Calculated properties

Compound	Symmetry	System	Theory	Remark	Result
CdClF	R-3m	-	HSE06+D3	-	magnetic moment 0.00 μB/atom
ZnAuFe	P4/nmm, #129	-	r2SCAN meta-GGA	-	field gradient Vzz (Fe) 4.87 ×10²¹ V/m²; field gradient's asymmetry (Fe) 0.00; field gradient Vzz (Zn) -1.95 ×10²¹ V/m²; field gradient's asymmetry (Zn) 0.00; quadrupole coupling size (Zn) 5.75 MHz; highest NQR line (Zn) 1.73 MHz
Pt8Ta	I4/mmm, #139	-	HISS	-	theoretical band gap 0.00 eV
ordered LaNi2Ga0.5Al0.5	P-3m1, #164	-	r2SCAN meta-GGA	-	plasma frequency 4.34 eV; rms Fermi velocity 4.22 ×10⁵ m/s; resistivity times mean free path 12.0 ×10⁻¹⁶ Ω m²; lowest plasma frequency 3.37 eV; highest plasma frequency 4.76 eV; resistivity times mean free path along best axis 10.3 ×10⁻¹⁶ Ω m²
PuMn2Tl3Se6	C2/m, #12	-	r2SCAN+rVV10	-	sizes of spin moments (with spin-orbit coupling, Mn) 4.16 μB; sizes of spin moments (with spin-orbit coupling, Pu) 4.21 μB; net spin moment (with spin-orbit coupling) 12.87 μB per formula unit
CdTlSbBr6	P312, #149	(11-20)-oriented surface, 14.3 Å film	HISS	doubtful: it includes the strain energy of another functional's geometry	surface energy 0.07 J/m2
Ba2Sr2CaTi5O15	Pm	-	HSE06 hybrid DFT	-	theoretical least direct gap 3.80 eV; theoretical band gap with spin-orbit coupling 3.43 eV
ordered In0.5GaAl0.5O3	C2/c, #15	(110)-oriented surface, O termination above In, from the bulk band edges	r2SCAN meta-GGA	-	surface ionization energy 7.12 eV